## Ca3Sc2Ge3O12 (Ia-3d), neutral O vacancy, O-rich
r2SCAN meta-GGA results
defect formation energy (no ionic relaxation): 5.19 eV
change in net magnetisation: 0.0 μ_B

## Ti4Ni2O (Fd-3m), neutral Ni vacancy, Ni-rich
r2SCAN meta-GGA results
defect formation energy (no ionic relaxation): 2.58 eV
change in net magnetisation: -5.4 μ_B

## ZnGeO3 ilmenite, neutral V_{Zn} center, Zn-rich
r2SCAN meta-GGA results
defect formation energy (no ionic relaxation): 7.29 eV
change in net magnetisation: 1.9 μ_B

## monoclinic SrIrO3, neutral V_{O} center, site 8f at 0.23 0.26 0.26, O-rich
r2SCAN meta-GGA results
defect formation energy (no ionic relaxation): 3.57 eV
change in net magnetisation: 0.3 μ_B

## IrGe (Pnma), neutral V_{Ge} center, Ge-rich
r2SCAN meta-GGA results
remark: ends as Ir on Ge's site beside a vacancy of Ir
defect formation energy (no ionic relaxation): 3.47 eV
change in net magnetisation: 0.0 μ_B

## TiCoP (Pnma), neutral V_{P} center, P-rich
r2SCAN meta-GGA results
defect formation energy (no ionic relaxation): 5.41 eV
change in net magnetisation: 0.0 μ_B

## Cu3GeO2(PO4)2 (P21/m), neutral V_{O} center, site 4f at 0.11 0.07 0.83, O-rich
r2SCAN meta-GGA results
defect formation energy (no ionic relaxation): 3.84 eV
change in net magnetisation: 0.0 μ_B

## CdAl4P4Se (R3m), neutral V_{Se} center, Se-rich
r2SCAN meta-GGA results
defect formation energy (no ionic relaxation): 3.59 eV
change in net magnetisation: 0.0 μ_B

## Ca6SnO8 (Fm-3m), neutral Sn vacancy, Sn-rich
r2SCAN meta-GGA results
defect formation energy (no ionic relaxation): 11.77 eV
change in net magnetisation: 4 μ_B

## LaCuSi (P63/mmc), neutral V_{La} center, La-rich
r2SCAN meta-GGA results
defect formation energy (no ionic relaxation): 4.62 eV
change in net magnetisation: 0.0 μ_B

## TiCuSi (Pnma), neutral V_{Cu} center, Cu-rich
r2SCAN meta-GGA results
defect formation energy (no ionic relaxation): 1.54 eV
change in net magnetisation: 0.0 μ_B

## SrPdIn2 (Cmcm), neutral Pd vacancy, Pd-rich
r2SCAN meta-GGA results
defect formation energy (no ionic relaxation): 1.73 eV
change in net magnetisation: 0.0 μ_B